r2SCAN+rVV10 gives MgInGaTe4 (space group I-4) a volume per atom of 33 Å3/atom. r²SCAN predicts that TiPd2Cu (space group I4/mmm) has a c-axis resistivity scaling figure of merit (ρ$_{0λ}$) of 9.085 10⁻¹⁶ Ω m². a photodiode's simulation (drift-diffusion, with HSE06's gap and AMSET on r2SCAN's bands) predicts that arsenopyrite (FeAsS) (wavelength: 850, thickness: 2000, diameter: 20, bias: 3, gap: HSE06, bands: semilocal) has a photodiode quantum efficiency (QE) at 850 nm of 0.00 % and a product of 3 dB bandwidth and QE of 0.00 GHz. r2SCAN+rVV10 predicts that rhombohedral TlErSe$_{2}$ (space group R$\bar{3}$m, no. 166) (at a temperature of 300 K) has a κ$_{L}$ along a in a single 100 nm grain of 1.4 W m-1 K-1, a lattice thermal conductivity along the b axis within a single 100 nm grain of 1.4 W m-1 K-1 and a κ$_{L}$ along c in a single 100 nm grain of 0.86 W m-1 K-1. r²SCAN predicts that tetragonal SrCu$_{2}$Zn$_{2}$ (space group I4/mmm, no. 139) has a spectral extent of optical hyperbolicity of 0.00 eV and an absorptive part ε$_{2}$ of the interband dielectric function averaged from 800 to 2500 nm of 36. HSE06 + spin-orbit coupling predicts that electrons in Be2SnGeP4 (space group I-4) has a Seebeck coefficient S at T = 900 K and doping concentration 1e+18 cm⁻³ of -648 uV/K, a Seebeck coefficient S at T = 900 K and doping concentration 1e+19 cm⁻³ of -451 uV/K, a Seebeck coefficient S at T = 900 K and doping concentration 1e+20 cm⁻³ of -264 uV/K and a Seebeck coefficient S at T = 900 K and doping concentration 1e+21 cm⁻³ of -125 uV/K. r2SCAN+rVV10 gives orthorhombic RbNa$_{2}$Hg$_{2}$Br$_{7}$ (space group Imm2, no. 44) a volume per atom of 31 Å3/atom. r2SCAN+rVV10 gives I4/mcm Pt3Ge(101) on Cmcm Ca3VN3(010) (remark: this method failed a lab check: work of separation) a work of interfacial separation of 1.95 J/m2.